Computed values

| Compound | Space group | Theory | Result |
|---|---|---|---|
| ScTa6Sn6 | P6/mmm | r2SCAN | electric field gradient V_zz at Sc -1.76 ×10²¹ V/m²; η_Q(Sc) 0.00; absolute value of eQV_zz/h at the scandium nucleus 9.34 MHz; max. NQR freq. (Sc) 2.00 MHz; electric field gradient V_zz at Ta -33.7 ×10²¹ V/m²; η_Q(Ta) 0.86 |
| Sc2ZrRh5Si2 | P4/mbm | r2SCAN | electric field gradient V_zz at Sc -1.14 ×10²¹ V/m²; η_Q(Sc) 0.87; absolute value of eQV_zz/h at the scandium nucleus 6.05 MHz; max. NQR freq. (Sc) 1.19 MHz; electric field gradient V_zz at Zr -1.27 ×10²¹ V/m²; η_Q(Zr) 0.00 |
| NaIF4 | I4/mcm | r2SCAN | electric field gradient V_zz at Na 0.66 ×10²¹ V/m²; η_Q(Na) 0.00; absolute value of eQV_zz/h at the sodium nucleus 1.66 MHz; max. NQR freq. (Na) 0.831 MHz; electric field gradient V_zz at I -234 ×10²¹ V/m²; η_Q(I) 0.00 |
| SrCaGa4O8 | Imm2 | r2SCAN | electric field gradient V_zz at Sr -6.94 ×10²¹ V/m²; η_Q(Sr) 0.59; absolute value of eQV_zz/h at the strontium nucleus 51.2 MHz; max. NQR freq. (Sr) 8.28 MHz; electric field gradient V_zz at Ca -2.81 ×10²¹ V/m²; η_Q(Ca) 0.62 |
| Zr8Sn2Sb | C2/m | r2SCAN | electric field gradient V_zz at Sn 6.82 ×10²¹ V/m²; η_Q(Sn) 0.03; electric field gradient V_zz at Sb -5.26 ×10²¹ V/m²; η_Q(Sb) 0.72; absolute value of eQV_zz/h at the antimony nucleus 69.0 MHz; max. NQR freq. (Sb) 19.1 MHz |
| Ti5NbCo4 | P4/mmm | r2SCAN | electric field gradient V_zz at Nb -1.63 ×10²¹ V/m²; η_Q(Nb) 0.00; absolute value of eQV_zz/h at the niobium nucleus 12.6 MHz; max. NQR freq. (Nb) 2.10 MHz |
| Ca2Al3Ge | Pmm2 | r2SCAN | electric field gradient V_zz at Ge -1.61 ×10²¹ V/m²; η_Q(Ge) 0.78; absolute value of eQV_zz/h at the germanium nucleus 7.65 MHz; max. NQR freq. (Ge) 1.21 MHz |
| TaNbC2 | R-3m | r2SCAN | electric field gradient V_zz at Ta 0.69 ×10²¹ V/m²; η_Q(Ta) 0.00; absolute value of eQV_zz/h at the tantalum nucleus 52.7 MHz; max. NQR freq. (Ta) 11.3 MHz; electric field gradient V_zz at Nb -0.24 ×10²¹ V/m²; η_Q(Nb) 0.00 |
| FrMgGaF6 | Imma | r2SCAN | electric field gradient V_zz at Fr 1.75 ×10²¹ V/m²; η_Q(Fr) 0.58; electric field gradient V_zz at Mg -1.40 ×10²¹ V/m²; η_Q(Mg) 0.06; absolute value of eQV_zz/h at the magnesium nucleus 6.74 MHz; max. NQR freq. (Mg) 2.02 MHz |
| Tl3TmBi2Se6 | C2/m | r2SCAN+rVV10 | electric field gradient V_zz at Bi -3.02 ×10²¹ V/m²; η_Q(Bi) 0.08; absolute value of eQV_zz/h at the bismuth nucleus 30.8 MHz; max. NQR freq. (Bi) 5.13 MHz |
| Ba5Ga2Al3Pb | P-6m2 | r2SCAN | electric field gradient V_zz at Ga -2.37 ×10²¹ V/m²; η_Q(Ga) 0.00; absolute value of eQV_zz/h at the gallium nucleus 9.81 MHz; max. NQR freq. (Ga) 4.91 MHz; electric field gradient V_zz at Al -1.12 ×10²¹ V/m²; η_Q(Al) 0.58 |
| MgNiMnO(PO4)2 | Pnma | r2SCAN+U | electric field gradient V_zz at Mg -1.45 ×10²¹ V/m²; η_Q(Mg) 0.24; absolute value of eQV_zz/h at the magnesium nucleus 6.97 MHz; max. NQR freq. (Mg) 2.07 MHz; electric field gradient V_zz at Ni 3.11 ×10²¹ V/m²; η_Q(Ni) 0.60 |
| AcCrO4Br | C2/m | r2SCAN | electric field gradient V_zz at Br 6.59 ×10²¹ V/m²; η_Q(Br) 0.50; absolute value of eQV_zz/h at the bromine nucleus 49.2 MHz; max. NQR freq. (Br) 25.6 MHz |
| BaPtZn2 | R3m | r2SCAN | electric field gradient V_zz at Ba -14.5 ×10²¹ V/m²; η_Q(Ba) 0.00; absolute value of eQV_zz/h at the barium nucleus 82.8 MHz; max. NQR freq. (Ba) 41.4 MHz |
| Ti2RhAu | P4/mmm | r2SCAN | electric field gradient V_zz at Ti 1.42 ×10²¹ V/m²; η_Q(Ti) 0.00; absolute value of eQV_zz/h at the titanium nucleus 8.49 MHz; max. NQR freq. (Ti) 1.82 MHz; electric field gradient V_zz at Rh 5.86 ×10²¹ V/m²; η_Q(Rh) 0.00 |
| Mg6AgIn5 | Cmmm | r2SCAN | electric field gradient V_zz at Ag 1.30 ×10²¹ V/m²; η_Q(Ag) 0.72 |